DFT results

With r2SCAN with HSE06 band edges, we obtain for a TlSi electrode on a-ZrO$_2$ (remark: a learned potential made the glass; doubtful) a hole barrier of 3.964 eV.
Calculations on a Mg$_3$Hf electrode on a-HfO$_2$ with r2SCAN with HSE06 band edges (remark: a learned potential made the glass; doubtful) yield a hole barrier of 4.557 eV.
With r2SCAN with HSE06 band edges, we obtain for Tc3Ti on amorphous ZrO2 (remark: a learned potential made the glass; doubtful) a hole barrier of 3.829 eV.